Computed values

RbCuMn2Cl7 [I-4m2] by HSE06 => theoretical spin-resolved band gap (one channel) 5.26 eV
Mn₆SbO₁₂ [R3̄] by HSE06 => theoretical spin-resolved band gap (one channel) 4.73 eV